monoclinic Cu(VO)2(PO4)2 [P21/c, no. 14] / HSE06 / calculated band-gap energy: 2.77 eV